First-principles data

Compound & Space group & Functional & Result \\
\hline
cubic K$_{4}$BrF$_{3}$ & Pm$\bar{3}$m, no. 221 & PET-OMAD-S (machine-learned potential) & cell volume V 196.0 Å³; number of atoms in the cell 8 \\
Bi2Te3 & P-3m1 & HSE06+D3 & cell volume V (5 atoms) 178.1 Å³ \\
RuGa2Al6 & P-62m & HSEsol & cell volume V 140.9 Å³; number of atoms in the cell 9; volume per atom 15.65 Å³ \\
orthorhombic TlMnO$_{3}$ (thallium manganese oxide) & Pnma, no. 62 & r2SCAN+U & cell volume V (20 atoms) 228.0 Å³ \\